Computed values

SevenNet-l3i5 (machine-learned potential) run on monoclinic AgAl3 (C2/m) finished: conventional cell volume = 269.8 Å³, number of formula units Z = 4
DFT (PBEsol) run on monoclinic Ca2GeN2Rh2Si (P2_1/m) finished: conventional cell volume = 253.2 Å³, number of formula units Z = 2
DFT (PBEsol) run on rhombohedral HgK4P2 (R-3m) finished: volume of the conventional unit cell (hexagonal axes, 21 atoms) = 732.9 Å³
PBE0 run on cubic CoSe2 finished: unit-cell volume (12 atoms) = 213.8 Å³
r2SCAN+D3(BJ) run on HfTeS4 (C2/m) finished: unit-cell volume (Z = 2) = 282.8 Å³, volume per atom = 23.57 Å³
DFT (PBEsol) run on orthorhombic Au2BiNi2Sn (Cmcm) finished: cell volume V (24 atoms) = 431.1 Å³
r2SCAN+rVV10 run on trigonal Cs3RbS8W2 (P-3m1) finished: unit-cell volume = 481.0 Å³, number of atoms in the cell = 14, volume per atom = 34.36 Å³
DFT (PBEsol) run on MgCdZn2Se4 (Pm) finished: conventional cell volume = 197.7 Å³, number of atoms in the cell = 8
r2SCAN meta-GGA run on K2B4O5(OH)4 (Pbcn) finished: unit-cell volume = 817.0 Å³, number of atoms in the cell = 76
PET-OMAD-S+D3(BJ) (machine-learned potential) run on monoclinic Cu4GeMg2SSe7Si (Pm) finished: volume of the conventional unit cell = 330.8 Å³, number of atoms in the cell = 16, volume per atom = 20.67 Å³
DFT (PBEsol) run on Ag2SiSe3 (Cmc21) finished: volume of the unit cell (24 atoms) = 573.8 Å³
PET-OMat-S (machine-learned potential) run on monoclinic CaCd2O4Zn (Pm) finished: unit cell volume (Z = 1) = 127.9 Å³
DFT (PBE) run on PbVTe3 (Cmcm) finished: volume of the unit cell (Z = 4) = 680.8 Å³
r2SCAN meta-GGA run on monoclinic Cs2La2SSeTe2 (Pm) finished: conventional cell volume = 312.1 Å³, number of atoms in the cell = 8, volume per atom = 39.01 Å³
MACE-MPA-0 (machine-learned potential) run on tetragonal VZnZr2 (P4/mmm) finished: unit cell volume (Z = 1) = 74.12 Å³
DFT (PBE) run on GeSnO4 (C2) finished: unit cell volume = 498.7 Å³, number of formula units Z = 4